vdW-DF-cx gives MoTaW2 (P4/mmm) a mean atomic volume of 16.1 A^3/atom.

rev-vdW-DF2 predicts that CdHLaSr (P4/nmm) has a density of 5.12 g/cm3, a decomposition energy ΔE_d (compound minus competing phases) of 19 meV atom⁻¹ and a Fermi-level density of states of 0.81 per eV per atom.

In the lab, Hf2Ge (CuAl2 type, I4/mcm) at ambient pressure shows a = 6.574, c = 5.361 Å. DFT (PBEsol) predicts that Hf2Ge (I4/mcm) (at 9 GPa) has a cell length a of 6.422 angstrom, a unit-cell edge length c of 5.165 angstrom, a density of 13.40 g/cm3, an average distance from each atom to its closest neighbor of 2.694 angstrom, a shortest center-to-vertex distance in the Hf coordination polyhedron of 2.750 angstrom and a longest center-to-vertex distance in the Hf coordination polyhedron of 3.433 angstrom.

r2SCAN gives BAs doped to 10^18.75 cm⁻³ with beryllium and grown at 900 °C with the anion chemical potential a fraction 1 of the way from the anion-poor to the anion-rich limit a log₁₀ of the valence-band hole concentration in cm⁻³ of 18.75, a log₁₀ of the solubility C_sol in cm⁻³ of 19.52 and a supersaturation expressed as a chemical potential difference of -0.358 eV.

Experiment gives TlSbTe2 (R-3m) a density of 7.34 g/cm³ (X-ray density). r2SCAN+rVV10 predicts that TlSbTe2 (thallium antimony ditelluride) (R-3m) has a density of 7.25 g/cm3, a decomposition energy ΔE_d (compound minus competing phases) of -24 meV atom⁻¹ and an E_coh of 2.78 eV per atom.

DFT (PBEsol) predicts that Ba2STe (P4/mmm) has a bulk modulus of 37 GPa.

r2SCAN+rVV10, from the optical spectrum gives NaZrS2 (R-3m) an ω_p,intra of 3.99 eV.

Experimentally, HfO2 (phase not stated) has an electronic permittivity of 4 (refractive index squared) and a refractive index of 1.95 (infrared). DFT (PBEsol) gives t-hafnium(IV) oxide an orientationally averaged electronic relative permittivity ε_r,∞ of 5.133, an orientationally averaged refractive index in the long-wavelength limit of 2.266 and a birefringence (n_e − n_o) of -0.105.

r2SCAN meta-GGA gives O6Pb2SnTi (I4mm) a m*_DOS,e of 0.68 m0, a smallest principal value of the conduction-band effective mass tensor of 0.65 m0, an electron effective mass in the heaviest direction of 0.96 m0, an energy separation to the next conduction band at the CBM of 0.22 eV, a hole density-of-states effective mass of 1.32 m0 and a hole effective mass in the lightest direction of 0.58 m0.

PET-OMAD-S (machine-learned potential) predicts that In2N3Sc (P-3m1) has a VRH shear modulus G of 100.5 GPa, an E_VRH of 253.5 GPa, a c11 of 334.3 GPa, a c12 of 111.9 GPa, a c13 of 94.27 GPa and a c33 of 325.9 GPa.

PET-MAD-S 1.6 (machine-learned potential) predicts that CMoSiW (P3m1) has a bulk modulus of 260 GPa.

r2SCAN fit to orders, Monte Carlo predicts that Cs4F2Fe4O7 (P321) (transition: Néel) has a Néel temperature from energy mapping of 832 K.

Measurements on Mg2Si (Fm-3m) find a Debye temperature of 398 K. DFT (PBEsol) gives Mg2Si (dimagnesium silicide) (Fm-3m) a v_L (polycrystal) of 7.669 km s⁻¹, an aggregate shear-wave velocity V_S of 4.819 km s⁻¹ and a Debye temperature from elastic constants of 571.8 K.

PET-OMAD-S (machine-learned potential) gives B2 ruthenium monosilicide a VRH shear modulus G of 113.6 GPa, an E_VRH of 295.9 GPa, a c11 of 455.3 GPa, a c12 of 146.8 GPa, a c44 of 92.36 GPa and a Poisson's ratio from the Hill-averaged bulk and shear moduli of 0.302.

DFT-LDA predicts that a nanosheet of AlSe (aluminium monoselenide) (C2/m) (number of layers: 1) has a cleavage energy E_cl of 0.16 J m-2.

HSE06 hybrid DFT predicts that Cl3HgInTe (P2_1/m) has a theoretical E_gap of 3.15 eV.

DFT (PBE) gives L12 In3Y (pressure: 8 GPa) a N(E) within ~0.2 eV of E_F of 0.443 states/eV per atom.

a learned potential, at 300 K with vibrations, on a structure that the potential relaxed and DFT didn't gives Tl2Ba2O3 (I213) a finite-temperature volume V at room temperature (MLIP, vibrations included) of 20.73 A^3/atom.

a learned potential, on a structure that the potential relaxed and DFT didn't gives HIrSc (P4/mmm) a volume of the MLFF-optimized structure without DFT optimization of 11.74 A^3/atom, a ΔE_f with both energy and relaxation from an ML potential instead of DFT of -0.733 eV per atom and a machine-learned force field energy above the hull of competing phases (MLFF-optimised geometry, not optimised by DFT) of 75 meV atom⁻¹.

DFT (PBEsol) gives SeTeZn2 (P-4m2) (-1.2% isotropic strain within the (001) plane) an ε_⊥ (normal to the (001) plane) of 1.411 %.

r2SCAN meta-GGA gives rock-salt lithium chloride (Fm-3m) (-1% isotropic strain within the (001) plane) (remark: doubtful) a lowest zone-center optical phonon frequency (negative if imaginary) of 174.6 1/cm.

r2SCAN meta-GGA gives Heusler GaHfNi2 a magnetic moment of 0.00 Bohr magnetons per atom.

r2SCANh gives CaCdP2Sr (P3m1) a theoretical smallest direct gap of 1.70 eV, a density of 3.86 g/cm3 and a decomposition energy ΔE_d (compound minus competing phases) of 36 meV atom⁻¹.

DFT (PBE) predicts that KTl2 (Imma) has an enthalpy of formation of -0.12 eV per atom.